Simulation summary

With r2SCAN+rVV10, we obtain for iron(II) carbodiimide [No. 166] a net magnetic moment per formula unit of 0.00 μB.
Calculations on MnNiAl$_{2}$ [No. 123] with DFT-LDA yield a net magnetic moment per formula unit of 2.17 μB.
With r2SCAN+rVV10, we obtain for Eu$_{2}$PBr [No. 166] a net magnetic moment per formula unit of 14.0 μB.
With r2SCAN meta-GGA, we obtain for BePt$_{4}$S$_{5}$ [No. 119] a net magnetic moment per formula unit of 0.00 μB.
With HSE06 hybrid DFT, we obtain for wulfenite (lead(II) molybdate) a net magnetic moment per formula unit of 0.00 μB.
With r2SCAN meta-GGA, we obtain for V$_{2}$Al$_{2}$C [No. 166] a net magnetic moment per formula unit of 0.00 μB.
With r2SCAN+rVV10, we obtain for Pt$_{2}$CoAl$_{2}$ [No. 139] (remark: other calculations of this phase find no net moment) a net magnetic moment per formula unit of 1.92 μB.
With r2SCAN+rVV10, we obtain for B$_{2}$TeF$_{6}$ [No. 4] a net magnetic moment per formula unit of 0.00 μB.
Calculations on Hf$_{2}$N$_{2}$S [No. 164] with r2SCAN meta-GGA yield a net magnetic moment per formula unit of 0.00 μB.
With HISS, we obtain for Mn$_{2}$Ga [No. 69] (remark: another spin order may be lower) a net magnetic moment per formula unit of 7.89 μB.
With DFT (PBEsol), we obtain for ScTa$_{4}$Fe$_{5}$ [No. 123] (remark: other calculations of this phase find no net moment) a net magnetic moment per formula unit of 2.74 μB.
With optB88-vdW, we obtain for Mn$_{2}$Cd$_{2}$SSe$_{3}$ [No. 160] (remark: not the ground state) a net magnetic moment per formula unit of 9.85 μB.
Calculations on Ni$_{2}$As [No. 189] with r2SCAN meta-GGA yield a net magnetic moment per formula unit of 0.00 μB.
Calculations on BiAlS$_{3}$ [No. 11] with r2SCAN+rVV10 yield a net magnetic moment per formula unit of 0.00 μB.
With r2SCAN+rVV10, we obtain for selenium(IV) oxide [No. 135] a net magnetic moment per formula unit of 0.00 μB.
With r2SCAN+rVV10, we obtain for In$_{2}$Se$_{5}$ [No. 5] a net magnetic moment per formula unit of 0.00 μB.
Calculations on boron monoselenide [No. 186] with r2SCAN+rVV10 yield a net magnetic moment per formula unit of 0.00 μB.
With r2SCAN meta-GGA, we obtain for Sr$_{3}$Rh$_{2}$O$_{5}$Cl$_{2}$ [No. 139] a net magnetic moment per formula unit of 0.00 μB.
With r2SCAN meta-GGA, we obtain for MgPd$_{6}$In [No. 107] a net magnetic moment per formula unit of 0.00 μB.
With DFT (PBEsol), we obtain for GdYPt$_{2}$Sn$_{2}$ [No. 160] (remark: another spin order may be lower) a net magnetic moment per formula unit of 7.53 μB.
With r2SCAN meta-GGA, we obtain for SrCu$_{3}$O$_{3}$ [No. 178] a net magnetic moment per formula unit of 1.00 μB.
Calculations on MgGeI4 [P21/m] with r2SCAN+rVV10 yield a net magnetic moment per formula unit of 0.00 μB.
With r2SCAN meta-GGA, we obtain for Y$_{3}$Ni$_{7}$P$_{4}$ [No. 12] a net magnetic moment per formula unit of 0.00 μB.
Calculations on LuZrF$_{7}$ [No. 2] with r2SCAN meta-GGA yield a net magnetic moment per formula unit of 0.00 μB.
With r2SCAN meta-GGA, we obtain for Na$_{2}$Er$_{2}$B$_{2}$TeO$_{10}$ [No. 14] (remark: 4f moments left out) a net magnetic moment per formula unit of 0.00 μB.
Calculations on TiNi$_{15}$Al$_{4}$ [No. 123] with r2SCAN meta-GGA (remark: the magnetic order is undecided) yield a net magnetic moment per formula unit of 3.44 μB.
With r2SCAN+rVV10, we obtain for ThCo [I41/amd] a net magnetic moment per formula unit of 0.00 μB.
With r2SCAN meta-GGA, we obtain for Zr4Mo [I4/m] a net magnetic moment per formula unit of 0.00 μB.
Calculations on Ag2Cd2Te3 [R-3m] with r2SCAN meta-GGA yield a net magnetic moment per formula unit of 0.00 μB.
With r2SCAN+rVV10, we obtain for Ga2TeSe [R3m] a net magnetic moment per formula unit of 0.00 μB.
Calculations on Ba$_{2}$Cu$_{2}$Ga [No. 166] with r2SCAN+rVV10 yield a net magnetic moment per formula unit of 0.4 μB.
With r2SCAN meta-GGA, we obtain for CaRhIn$_{4}$ [No. 51] a net magnetic moment per formula unit of 0.00 μB.